Computed values

At the G0W0@r2SCAN level, rhombohedral Sr2KAs (R-3m, #166) (start: r²SCAN) shows a hot-electron lifetime at 2 eV (G0W0) of 1.8 fs, an electron inelastic mean free path λ at 2 eV in the G0W0 approximation of 0.7 nm, an inelastic lifetime τ of 2 eV holes in the G0W0 approximation of 4.8 fs, a hole λ_inel (2 eV, G₀W₀) of 1.0 nm and an electron inelastic mean free path λ at 5 eV in the G0W0 approximation of 0.3 nm.